DFT results

SrCrVO5 (C2/c, monoclinic)
functional: r2SCAN+U
density of states effective mass for electrons: 2.1 m_0
Nc at 300 K: 7.8e+19 cm^-3
splitting between the lowest CB and the next like-spin CB: 0.42 eV
hole effective mass: 3.9 m_0
effective hole mass for density of states calculations: 9.8 m_0
effective valence band density of states (300 K): 7.7e+20 cm^-3

MgV2Co3Sb3 (Cc, monoclinic)
functional: DFT (r2SCAN)
Pugh ratio (K/G): 1.84
vl: 5.74 km/s
S-wave velocity VS: 3.22 km/s
mean sound velocity vm: 3.59 km/s
characteristic Debye temperature Θ: 420 K
κ_min: 1.1 W/m-K

MgHfPt2Sb2 (I-42d, tetragonal), positive charge carriers (holes)
functional: r2SCAN+SOC
remark: The undoped crystal's own electrons and holes change the coefficient by 10 μV/K or more up to 10¹⁹ per cm³ at 300 K, up to 10¹⁹ at 600 K and up to 10²⁰ at 900 K, and the second set's often at heavier doping and lower temperature too. Those values hang on the gap, and on giving electrons and holes the same relaxation time. HSE06 gives these bands a gap of 0.07 eV
maximum power factor per unit relaxation time (PF/τ) for Seebeck magnitudes ≥ 100 μV/K at 300 K: 3.6 ×10¹⁰ W/(m K² s)
maximum power factor per unit relaxation time (PF/τ) for Seebeck magnitudes ≥ 100 μV/K at 600 K: 15 ×10¹⁰ W/(m K² s)
maximum power factor per unit relaxation time (PF/τ) for Seebeck magnitudes ≥ 100 μV/K at 900 K: 34 ×10¹⁰ W/(m K² s)

non-crystalline ZrNbAlOx (Zr:Nb:Al = 58:26:16)
functional: r2SCAN+rVV10
remark: a learned potential made the glass
gravimetric density: 4.988 g/cm3
elastic modulus: 121.151 GPa
average number of nearest neighbors per cation: 6.050
average bond length d_avg: 2.057 Å
formation energy E_f: -3.363 eV/atom

CuSeO4 (copper selenate) (C2221, orthorhombic)
functional: r2SCAN+U
3d-projected electron count per Cu site in the occupied bands: 9.2
copper 3d band centre (filled states only, valence band top at zero): -3.03 eV
4p-projected electron count per Se site in the occupied bands: 1.4
selenium 4p band centre (filled states only, valence band top at zero): -5.61 eV
2p-projected electron count per O site in the occupied bands: 4.9
oxygen 2p band centre (filled states only, valence band top at zero): -2.53 eV

CdZnTeSe (Cc), (001) surface, ending in Zn (out of CdZn) over TeSe, from the bulk band edges
functional: hybrid DFT (HSE06)
surface ionisation energy: 5.7 eV

Ag2SnSSe2 (Cmc21, orthorhombic)
functional: B3PW91
calculated min. direct gap: 1.289 eV

C17H11N3O3 (P21)
functional: r2SCAN+rVV10
effective electron mass along c*: 5.7 m_0
electron effective mass along the a axis: 10 m_0

Ga4SnO8(20-1) slab (C2/m, monoclinic), top layer O, then Ga
functional: DFT (r2SCAN)
perpendicular relaxation of the outermost oxygen atoms away from the slab's central plane: 0.03 Å

MnF2(100) covered by PrHg(110)
functional: r2SCAN+rVV10
minimum atom–atom distance between film and substrate: 2.37 Å
interface dipole potential step ΔV: -0.84 eV

MnS (manganese sulfide) (Fm-3m, cubic)
functional: PET-OMat-S (machine-learned potential)
remark: not the ground state
arithmetic mean of the Voigt and Reuss shear moduli: 51.71 GPa
Hill-averaged Young's modulus: 121.3 GPa
elastic modulus C11: 148.2 GPa
elastic modulus C12: 18.56 GPa
elastic modulus C44: 44.45 GPa
νH: 0.173
experiment: C11 = 143 GPa (NaCl structure), C12 = 74 GPa (NaCl structure), C44 = 52 GPa (NaCl structure)

ZnGa2Se4 (zinc gallium selenide) (P-42m, tetragonal), N_Se, in the growth that favours it most
functional: r2SCAN with HSE06 band edges
remark: further charges may be stable
formation energy E_f of the defect with charge +1 for a Fermi level at the top of the valence band: 3.30 eV
formation energy E_f of the defect with charge 0 for a Fermi level at the top of the valence band: 2.71 eV
formation energy E_f of the defect with charge -1 for a Fermi level at the top of the valence band: 3.57 eV

Cu2ZnSiSe2S2 (Fmm2, orthorhombic)
functional: r2SCAN+SOC
intrinsic S at 900 K: -442 μV/K

Y2Ru2O7 (yttrium ruthenate) (Fd-3m, cubic), (311) face, top layer Y (out of Y3Ru), then 1.5 O (out of 2 O), O, 2 O and YRu3O2 and, on the other side, top layer O, then 0.5 O (out of 2 O), Y2Ru (out of Y3Ru) and 2 O
functional: DFT (r2SCAN)
average surface energy: 1.95 J/m2
directionally averaged mean tensile surface stress f: -0.2 N/m

ZnV2O4 (Cm, monoclinic)
functional: r2SCAN+U
elastic constant C11: 272 GPa
elastic constant C12: 144 GPa
elastic constant C13: 144 GPa
elastic constant C22: 288 GPa
elastic constant C23: 137 GPa
elastic constant C33: 312 GPa

ordered Mg2In2.5Ga0.5 (P-1, triclinic), V_In⁰ (next to 1 Ga, 4 In and 7 Mg), 30-atom cell
functional: r2SCAN+D3(BJ)
near-Fermi-level density of states (DOS, window half-width ≈ 0.4 eV): 0.369 states/eV per atom

ordered Cs0.2K0.8Cl (Immm, orthorhombic), on the lattice of CsRb4Cl5
functional: DFT (PBEsol)
remark: without LO-TO splitting
highest optical phonon frequency at Γ: 156 cm^-1

TiW4CN4 (Amm2, orthorhombic), V_N⁰ (site 4 of 4), 50-atom cell, from the pure elements
functional: DFT (r2SCAN)
E_form: 3.8 eV

Pd4PtSn (Cmmm, orthorhombic)
functional: DFT (r2SCAN)
average net Bader charge per Pd atom: -0.13 e
average net Bader charge per Pt atom: -0.51 e
average net Bader charge per Sn atom: 1.04 e

CdMn2Cl6 (C2/m, monoclinic)
functional: r2SCAN+U+rVV10
E_hull: 3 meV atom⁻¹
volumetric mass density: 3.41 g/cm3

ordered Ba0.5Ca0.5O (Pnma, orthorhombic), Li_Ca
functional: r2SCAN with HSE06 band edges
remark: further charges may be stable
ε(0/-) − Ev: 0.86 eV
Ec − ε(0/-): 3.40 eV

LaSc2MgPd4 (R-3m, rhombohedral)
functional: DFT (r2SCAN)
Mg–Pd nearest-neighbor distance: 2.66 Å
Sc–Pd nearest-neighbor distance: 2.76 Å
La–Pd nearest-neighbor distance: 3.16 Å

NbIrAgPt (Pmmm)
functional: MACE-MPA-0 (machine-learned potential)
bulk modulus K: 225 GPa

Ta2CrPt9 (P4/mmm, tetragonal)
functional: r2SCAN+SOC
magnetocrystalline anisotropy K: -1.34 MJ/m³
magnetocrystalline anisotropy (MCA): -1.6 meV per magnetic atom
spin magnetisation: 0.26 T

EuCuP (P63/mmc, hexagonal)
functional: DFT (r2SCAN)
real part of the dielectric function at 633 nm: 14
imaginary relative permittivity (2nk) at 633 nm: 7.6

Na3CeAc2S6 (C2/m, monoclinic)
functional: r2SCAN+rVV10
atomic volume: 26 A^3/atom

ScGeTe4 (Cmc21, orthorhombic), nanosheet, 1 layer
functional: DFT-LDA
remark: doubtful: it includes the strain energy of another functional's geometry
heat of formation: -0.4 eV/atom

Cr2(SO4)3 (chromium(III) sulfate) (R-3, rhombohedral)
functional: revPBE+D3
remark: D3 may have made this false
spin magnetic moment of Cr: 2.42 μ_B

TiPd12Sn3 (P4/mmm, tetragonal), Sn_Pd⁰ (site 5 of 5), 32-atom cell, from the pure elements
functional: r2SCAN+D3(BJ)-ATM
remark: doubtful: it includes the strain energy of another functional's geometry
E_form: 1.0 eV

Cd4OS3 (Pmn21), holes
functional: HSE06+SOC
Seebeck coefficient α for a doping density of 1e+18/cm³ at 900 K: 748 μV/K
Seebeck coefficient α for a doping density of 1e+19/cm³ at 900 K: 550 μV/K
Seebeck coefficient α for a doping density of 1e+20/cm³ at 900 K: 355 μV/K
Seebeck coefficient α for a doping density of 1e+21/cm³ at 900 K: 174 μV/K

SrCaPtAu(110) slab (F-43m, cubic), 5.1 Å film
functional: hybrid DFT (HSE06)
remark: doubtful: it includes the strain energy of another functional's geometry
γ_surf: 0.5 J/m2

Ba2Pd4GeSb3 (P-4m2, tetragonal)
functional: DFT (r2SCAN)
4p-projected electron count per Ge site in the occupied bands: 2.9
occupied Ge 4p band center relative to the Fermi level: -2.68 eV
5s-projected electron count per Sb site in the occupied bands: 1.7
occupied Sb 5s band center relative to the Fermi level: -9.57 eV
5p-projected electron count per Sb site in the occupied bands: 3.7
occupied Sb 5p band center relative to the Fermi level: -3.00 eV